Computed values

- orthorhombic Ba3Sr4O7 [Immm, #71], (011)-oriented surface, terminated by a half layer of O over Sr, O, Sr, O and Ba: r²SCAN out-of-plane displacement of outer oxygen atoms (positive away from the slab centre) -0.19 Å
- orthorhombic LuPt [Pnma, #62]: r²SCAN density of states at the Fermi energy 0.52 per eV per atom
- monoclinic SrMoO3 [C2/c, #15]: r²SCAN mass per unit volume 5.99 g/cm3, decomposition energy ΔE_d (compound minus competing phases) 39 meV per atom, cohesive energy E_c 5.79 eV/atom, total DOS at the Fermi energy 0.25 per eV per atom; vs measured: SrMoO3 (cubic perovskite, Pm-3m): density = 6.127 g/cm³ (theoretical density)
- Fm-3m Al (100) on a Cmmm BiTi8O7 (010) substrate: r2SCAN+rVV10 ideal work of separation 1.51 J/m2, minimum interfacial distance 2.76 Å, work function of Al minus that of BiTi8O7 1.20 eV
- MgAu2Al [Fm-3m]: r²SCAN ε′(633 nm) -25, Im(ε) at 633 nm 31
- hexagonal Rb2Ni3S4 [P6_3/mmc, #194]: r2SCAN shifted to the HSE06 gap calculated absorption onset relative to the band gap 0.37 eV, threshold energy for direct absorption of 10 per micrometer 2.93 eV, direct optical absorption coefficient α at λ = 589 nm 0.00 per μm, theoretical maximum power conversion efficiency of a 0.5 μm thick solar cell from direct absorption 8.1 %
- barium tetragermanate-type BaSi4O9 [P321, #150], (10-10)-oriented surface, terminated by 2 O over O, from the bulk band edges: HSE06 CBM depth below vacuum 2.25 eV
- a-Fe64Ge11B25 (at.%): r²SCAN (remark: a learned potential made the glass) mass density ρ_m 7.287 g/cm3, average CN 11.675, mean bond distance 2.446 Å, E_form 0.011 eV/atom
- C6H4BaN2O5 [P-1], holes: r2SCAN + spin-orbit coupling S (900 K, doping 1e+18 cm⁻³) 796 uV/K, S (900 K, doping 1e+19 cm⁻³) 598 uV/K, S (900 K, doping 1e+20 cm⁻³) 399 uV/K, S (900 K, doping 1e+21 cm⁻³) 199 uV/K
- monoclinic Cs2Hg3I8 [Cm, #8]: PBE0 (remark: it relaxed far from the starting structure) calculated band-gap energy 3.52 eV
- orthorhombic La3Mg4Rh4 [Immm, #71]: r²SCAN number of 5d electrons per lanthanum atom in filled states 2.3, barycentre of the filled part of the La 5d band referenced to the Fermi energy -2.32 eV, number of 4f electrons per lanthanum atom in filled states 0.2, barycentre of the filled part of the La 4f band referenced to the Fermi energy -1.69 eV, number of 4d electrons per rhodium atom in filled states 8.7, barycentre of the filled part of the Rh 4d band referenced to the Fermi energy -2.12 eV
- rhombohedral Ti3In2 [R-3m, #166], (0001)-oriented surface, 9.8 Å slab: GGA-PBEsol γ_surf 1.89 J/m2
- tetragonal FeCo2Rh9 [P4/mmm, #123]: r²SCAN shortest Co–Rh bond length 2.65 Å, minimum Rh–Rh interatomic distance 2.65 Å, shortest Fe–Rh bond length 2.66 Å
- orthorhombic Ta2Nb3Mo [Cmmm, #65]: r²SCAN shortest Nb–Mo bond length 2.79 Å, shortest Ta–Nb bond length 2.82 Å
- melt-quenched amorphous (In2O3)0.22(ZnO)0.439(GeO2)0.341: r2SCAN+rVV10 (remark: a learned potential made the glass) site-averaged Ge Born charge 3.41 e, site-averaged In Born charge 3.24 e, site-averaged O Born charge -1.98 e, site-averaged Zn Born charge 2.17 e
- Y2CrSbO7 [Imma]: r2SCAN+U vibrational contribution to the free energy at 50 K 69 meV per atom, vibrational contribution to the free energy at 100 K 68 meV per atom, vibrational contribution to the free energy at 200 K 60 meV per atom, vibrational contribution to the free energy at 298 K 45 meV per atom, vibrational contribution to the free energy at 600 K -37 meV per atom, vibrational contribution to the free energy at 1000 K -200 meV per atom
- AgInGeSe4 [I-4]: r2SCAN + spin-orbit coupling ratio of electrical conductivity to relaxation time at 900 K without doping 0.0013 ×10¹⁸ per Ω m s
- trigonal Ta3V8Al [P3m1, #156]: r²SCAN 450 nm reflectance 59 %, 550 nm reflectance 58 %, 633 nm reflectance 59 %, 650 nm reflectance 59 %
- Al on β-Ga2O3(001): r²SCAN interfacial energy -2.60 J/m2
- tetragonal CaFeCoB2 [I-4m2, #119]: r²SCAN bulk modulus K 103 GPa
- orthorhombic W2MnB2 [Immm, #71]: r²SCAN DOS at E_F with SOC 0.44 per eV per atom, E_coh (SOC) 6.53 eV/atom
- orthorhombic BaSrHgAs2 [Cmc2_1, #36]: r2SCAN+rVV10 ΔE(VB1–VB2) 0.12 eV
- In0.5Al0.5As/GaAs0.0625Sb0.9375 heterojunction, pseudomorphic on InP(001): HSE06 + spin-orbit coupling conduction band lineup (GaAs0.0625Sb0.9375 measured from In0.5Al0.5As) 0.353 eV, valence band lineup (In0.5Al0.5As measured from GaAs0.0625Sb0.9375) -1.09 eV, calculated band gap E_g of In0.5Al0.5As 1.43 eV, calculated band gap E_g of GaAs0.0625Sb0.9375 0.688 eV
- monoclinic LaInZnTe3 [P2_1/m, #11]: PET-MAD-S 1.6 (machine-learned potential) volume per atom 35.9 Å³ per atom